Calculated properties

Ca4Ba3H12Cl2 in P-6 was studied in r2SCAN meta-GGA, where its cell volume V equals 337.5 Å³ and its number of atoms in the cell equals 21.